Calculated properties

crystal; space group; theory; result
CaPdPt8Sr2; R-3m; r2SCAN; "ħω_p 3.21 eV; Fermi velocity vF (rms) 3.45 ×10⁵ m/s; ρ·λ 19.6 ×10⁻¹⁶ Ω m²; ωp,min 2.28 eV; maximum plasma frequency 3.59 eV; resistivity scaling figure of merit ρλ for the best axis 16.7 ×10⁻¹⁶ Ω m²"
ScZr2Ti2; P4/mbm; r2SCAN; "ħω_p 3.55 eV; Fermi velocity vF (rms) 2.93 ×10⁵ m/s; ρ·λ 11.8 ×10⁻¹⁶ Ω m²; ωp,min 2.54 eV; maximum plasma frequency 4.98 eV; resistivity scaling figure of merit ρλ for the best axis 6.06 ×10⁻¹⁶ Ω m²"
Ag5As; Cm; r2SCAN; "ħω_p 5.68 eV; Fermi velocity vF (rms) 9.38 ×10⁵ m/s; ρ·λ 15.0 ×10⁻¹⁶ Ω m²; ωp,min 4.68 eV; maximum plasma frequency 6.14 eV; resistivity scaling figure of merit ρλ for the best axis 12.7 ×10⁻¹⁶ Ω m²"
Al2Au2Th; P4/nmm; r2SCAN; "ħω_p 4.59 eV; Fermi velocity vF (rms) 6.74 ×10⁵ m/s; ρ·λ 16.3 ×10⁻¹⁶ Ω m²; ωp,min 3.38 eV; maximum plasma frequency 5.09 eV; resistivity scaling figure of merit ρλ for the best axis 13.5 ×10⁻¹⁶ Ω m²"
AlFe2; I41/amd; r2SCAN; "ħω_p 4.48 eV; Fermi velocity vF (rms) 4.47 ×10⁵ m/s; ρ·λ 13.6 ×10⁻¹⁶ Ω m²; ωp,min 3.57 eV; maximum plasma frequency 4.87 eV; resistivity scaling figure of merit ρλ for the best axis 12.2 ×10⁻¹⁶ Ω m²"
In4IrLa; Pmma; r2SCAN; "ħω_p 1.68 eV; Fermi velocity vF (rms) 3.18 ×10⁵ m/s; ρ·λ 64.7 ×10⁻¹⁶ Ω m²; ωp,min 1.58 eV; maximum plasma frequency 1.78 eV; resistivity scaling figure of merit ρλ for the best axis 60.1 ×10⁻¹⁶ Ω m²"
Sr3Ga4Al2; P-6m2; r2SCAN; "ħω_p 3.52 eV; Fermi velocity vF (rms) 5.41 ×10⁵ m/s; ρ·λ 23.4 ×10⁻¹⁶ Ω m²; ωp,min 2.55 eV; maximum plasma frequency 3.91 eV; resistivity scaling figure of merit ρλ for the best axis 19.1 ×10⁻¹⁶ Ω m²"
Ti2NbZn2; P-1; r2SCAN; "ħω_p 2.59 eV; Fermi velocity vF (rms) 2.26 ×10⁵ m/s; ρ·λ 18.0 ×10⁻¹⁶ Ω m²; ωp,min 2.24 eV; maximum plasma frequency 3.01 eV; resistivity scaling figure of merit ρλ for the best axis 14.4 ×10⁻¹⁶ Ω m²"
BaCa2Ga2Ge2; Immm; r2SCAN; "ħω_p 2.59 eV; Fermi velocity vF (rms) 5.13 ×10⁵ m/s; ρ·λ 38.2 ×10⁻¹⁶ Ω m²; ωp,min 1.11 eV; maximum plasma frequency 3.44 eV; resistivity scaling figure of merit ρλ for the best axis 22.1 ×10⁻¹⁶ Ω m²"
Pd2RhSe6; C2/m; r²SCAN+rVV10; "ħω_p 2.58 eV; Fermi velocity vF (rms) 4.65 ×10⁵ m/s; ρ·λ 37.9 ×10⁻¹⁶ Ω m²; ωp,min 1.25 eV; maximum plasma frequency 3.28 eV; resistivity scaling figure of merit ρλ for the best axis 24.2 ×10⁻¹⁶ Ω m²"
ScHf3Al8; P3m1; r2SCAN; "ħω_p 2.74 eV; Fermi velocity vF (rms) 3.54 ×10⁵ m/s; ρ·λ 24.9 ×10⁻¹⁶ Ω m²; ωp,min 2.59 eV; maximum plasma frequency 2.81 eV; resistivity scaling figure of merit ρλ for the best axis 23.2 ×10⁻¹⁶ Ω m²"
As3Ca2O2Sc4; I4/mmm; r2SCAN; "ħω_p 2.60 eV; Fermi velocity vF (rms) 3.61 ×10⁵ m/s; ρ·λ 28.0 ×10⁻¹⁶ Ω m²; ωp,min 0.80 eV; maximum plasma frequency 3.14 eV; resistivity scaling figure of merit ρλ for the best axis 19.4 ×10⁻¹⁶ Ω m²"
Al2Au6BaSn2; P-1; r2SCAN; "ħω_p 3.89 eV; Fermi velocity vF (rms) 6.46 ×10⁵ m/s; ρ·λ 23.0 ×10⁻¹⁶ Ω m²; ωp,min 3.48 eV; maximum plasma frequency 4.49 eV; resistivity scaling figure of merit ρλ for the best axis 18.4 ×10⁻¹⁶ Ω m²"
B6NbTi4; Cmmm; r2SCAN; "ħω_p 3.71 eV; Fermi velocity vF (rms) 3.51 ×10⁵ m/s; ρ·λ 13.6 ×10⁻¹⁶ Ω m²; ωp,min 2.65 eV; maximum plasma frequency 4.97 eV; resistivity scaling figure of merit ρλ for the best axis 7.81 ×10⁻¹⁶ Ω m²"
Ca3GaNi3; Cmcm; r2SCAN; "ħω_p 3.20 eV; Fermi velocity vF (rms) 3.91 ×10⁵ m/s; ρ·λ 20.1 ×10⁻¹⁶ Ω m²; ωp,min 2.15 eV; maximum plasma frequency 4.18 eV; resistivity scaling figure of merit ρλ for the best axis 13.2 ×10⁻¹⁶ Ω m²"
Al5Au3Ba2; Ibam; r2SCAN; "ħω_p 3.66 eV; Fermi velocity vF (rms) 4.86 ×10⁵ m/s; ρ·λ 19.4 ×10⁻¹⁶ Ω m²; ωp,min 3.21 eV; maximum plasma frequency 3.95 eV; resistivity scaling figure of merit ρλ for the best axis 16.8 ×10⁻¹⁶ Ω m²"
IrS6Ti3; R-3; r2SCAN; "ħω_p 2.63 eV; Fermi velocity vF (rms) 3.10 ×10⁵ m/s; ρ·λ 22.9 ×10⁻¹⁶ Ω m²; ωp,min 2.20 eV; maximum plasma frequency 2.82 eV; resistivity scaling figure of merit ρλ for the best axis 20.1 ×10⁻¹⁶ Ω m²"
Au2ZnZr; Pmmn; r2SCAN; "ħω_p 5.12 eV; Fermi velocity vF (rms) 6.85 ×10⁵ m/s; ρ·λ 13.4 ×10⁻¹⁶ Ω m²; ωp,min 4.88 eV; maximum plasma frequency 5.29 eV; resistivity scaling figure of merit ρλ for the best axis 13.0 ×10⁻¹⁶ Ω m²"
SrLaPd4In2; P-6m2; r2SCAN; "ħω_p 4.86 eV; Fermi velocity vF (rms) 6.68 ×10⁵ m/s; ρ·λ 14.6 ×10⁻¹⁶ Ω m²; ωp,min 3.33 eV; maximum plasma frequency 5.46 eV; resistivity scaling figure of merit ρλ for the best axis 11.6 ×10⁻¹⁶ Ω m²"
Ta2Fe3Sn; P63/mmc; r2SCAN; "ħω_p 1.73 eV; Fermi velocity vF (rms) 1.60 ×10⁵ m/s; ρ·λ 29.0 ×10⁻¹⁶ Ω m²; ωp,min 1.65 eV; maximum plasma frequency 1.87 eV; resistivity scaling figure of merit ρλ for the best axis 24.3 ×10⁻¹⁶ Ω m²"
AuBi4Pt2; Fd-3m; r²SCAN+rVV10; "ħω_p 3.49 eV; Fermi velocity vF (rms) 5.79 ×10⁵ m/s; ρ·λ 25.4 ×10⁻¹⁶ Ω m²"
BiPdY; P63mc; r2SCAN; "ħω_p 0.93 eV; Fermi velocity vF (rms) 3.10 ×10⁵ m/s; ρ·λ 257 ×10⁻¹⁶ Ω m²; ωp,min 0.72 eV; maximum plasma frequency 1.02 eV; resistivity scaling figure of merit ρλ for the best axis 240 ×10⁻¹⁶ Ω m²"
Ag12AlSn3; P4/mmm; r2SCAN; "ħω_p 6.98 eV; Fermi velocity vF (rms) 10.6 ×10⁵ m/s; ρ·λ 11.2 ×10⁻¹⁶ Ω m²; ωp,min 6.27 eV; maximum plasma frequency 7.30 eV; resistivity scaling figure of merit ρλ for the best axis 10.4 ×10⁻¹⁶ Ω m²"
LaSrZn2; P4/mmm; r2SCAN; "ħω_p 4.04 eV; Fermi velocity vF (rms) 5.16 ×10⁵ m/s; ρ·λ 16.3 ×10⁻¹⁶ Ω m²; ωp,min 2.66 eV; maximum plasma frequency 4.58 eV; resistivity scaling figure of merit ρλ for the best axis 12.9 ×10⁻¹⁶ Ω m²"